Calculated properties

compound  symmetry  case  theory  remark  result
Ba2GaN  Pnma  -  r2SCAN+rVV10  -  intraband plasma frequency 1.53 eV; rms band velocity at the Fermi level 2.65 ×10⁵ m/s; figure of merit ρ0λ 59.9 ×10⁻¹⁶ Ω m²; minimum plasma energy ħω_p 1.30 eV; largest principal plasma frequency 1.89 eV; ρλ product along the best axis 41.6 ×10⁻¹⁶ Ω m²
Ba3Pt7Cu2  R-3m  -  r2SCAN  -  formation energy -0.70 eV per atom
alpha-Mg3Bi2  P-3m1  holes in the valence band  HSE06 with spin–orbit coupling  -  S at carrier concentration 1e+18 cm⁻³ and T = 900 K -76 μV/K; S at carrier concentration 1e+19 cm⁻³ and T = 900 K -74 μV/K; S at carrier concentration 1e+20 cm⁻³ and T = 900 K -60 μV/K; S at carrier concentration 1e+21 cm⁻³ and T = 900 K 58 μV/K
BaGd2NiO5  Immm  -  r2SCAN+U  -  maximum local magnetic moment 6.86 Bohr magnetons; μ_0M_s 0.00 T; ferromagnetic stabilization energy relative to the lowest competing magnetic order -22 meV per magnetic atom
CsMo3Se3  P6_3/m  -  r2SCAN+rVV10  -  Mo 4d partial density of states at the Fermi level per eV per Mo atom 0.016; Se 4p partial density of states at the Fermi level per eV per Se atom 0.003
C14H10FNOS  P-1  -  r2SCAN+rVV10  -  EFG Vzz (O) 17.2 ×10²¹ V/m²; ηQ(O) 0.66; magnitude of CQ(O) 10.6 MHz; highest NQR transition frequency for O 2.98 MHz; EFG Vzz (N) -7.41 ×10²¹ V/m²; ηQ(N) 0.12
Gd2NiO4  I4/mmm  -  r2SCAN+U  -  ρ 8.44 g/cm³; energy relative to competing phases 144 meV atom⁻¹
KHgBr2Cl  P21/m  -  HSE06  -  calculated band gap Eg 3.35 eV
Ba4Nb2TeO12  R3m  substitutional dysprosium impurity at the barium site (DyBa), Wyckoff position 3a (0, 0, 0)  r2SCAN with HSE06 band edges  4f levels left out  (1+/1-) charge transition level above the VBM 2.74 eV; (1+/1-) charge transition level below the CBM 1.69 eV
Zr6NbZn  Fmmm  -  r2SCAN  -  compression modulus 100 GPa
(01-1)-oriented ordered Sb2Se0.75S2.25 surface  P-1  terminated by 2 S over Se  r2SCAN+rVV10  -  calculated band gap at the surface 1.20 eV
CH3NH3AsO2·H2O  P2_1  -  r2SCAN+rVV10  -  phonon free energy at 50 K 218 meV atom⁻¹; phonon free energy at 100 K 217 meV atom⁻¹; phonon free energy at 200 K 210 meV atom⁻¹; phonon free energy at 298 K 198 meV atom⁻¹; phonon free energy at 600 K 144 meV atom⁻¹; phonon free energy at 1000 K 35 meV atom⁻¹
K3NbF8  P6_3mc  -  r2SCAN  -  shortest Nb–F distance 1.95 Å; shortest K–F distance 2.63 Å
C2H3O3PPb  R-3  -  r2SCAN+rVV10  without LO-TO splitting  highest phonon wavenumber at q = 0 (without LO–TO splitting) 3200 cm⁻¹
Y3TeSe2  P-3m1  -  r2SCAN+rVV10  -  luminous transmittance T_lum for a 10 nm thin film 73 %; width of the energy range where the principal components of Re ε differ in sign 0.00 eV; avg. Im ε_inter for λ from 800 to 2500 nm 21
CaWF6  R-3  -  r2SCAN+U  has imaginary modes  lowest phonon frequency ω_min (imaginary shown as negative) -87 cm⁻¹; largest phonon frequency in the Brillouin zone 644 cm⁻¹